DFT results

We ran HSE06 on Al₂TeO₆ (P4₂/mnm) and found that its calculated band gap is 4.2 eV.
When Ni₃GeSe₂ (P6₃/mmc) is calculated with BEEF-vdW, the density of states within about 0.4 eV of the Fermi level is 0.764 states/eV per atom.
We ran HSE06 on TiYN₂ (R-3m) and found that its lowest optical phonon at the zone centre (negative if imaginary) is 174.7 cm⁻¹.
We ran r²SCAN on Al₂Cs₂Sb₂O₇ (P-3m1) and found that its hole mass (in the ab plane) is 7.1 m_e.